NbNi [P4/nmm]; DFT (r2SCAN); volume of the conventional unit cell (4 atoms) 57.54 Å³; volume per atom 14.38 Å³
In$_3$NP$_2$ [Imm2]; DFT (PBEsol); volume of the conventional unit cell (Z = 2) 259.4 Å³
BaCdBiF [P4/nmm]; optB88-vdW; volume of the conventional unit cell (8 atoms) 224.4 Å³
Ca$_2$PdAgP$_2$ [Amm2]; PET-OMat-S (machine-learned potential); volume of the conventional unit cell (Z = 2) 248.9 Å³
Mg2CdSe3 [Cc]; r2SCAN+rVV10; volume of the conventional unit cell 641.3 Å³; number of atoms in the cell 24; volume per atom 26.72 Å³